With PBEsol, we obtain for NaSbTe2 in Fdd2 a unit cell volume of 982.5 Å³ and a number of atoms in the cell of 32.
Calculations on IrNbSi in Pnma with r²SCAN yield a cell volume V (Z = 4) of 177.6 Å³.
With r2SCAN+D3(BJ), we obtain for C5H8N4O4 in Cc a volume of the unit cell (84 atoms) of 757.3 Å³.
With r²SCAN, we obtain for Pd2Rh5Sc3P2 in I4/mmm a conventional cell volume of 374.6 Å³ and a number of atoms in the cell of 24.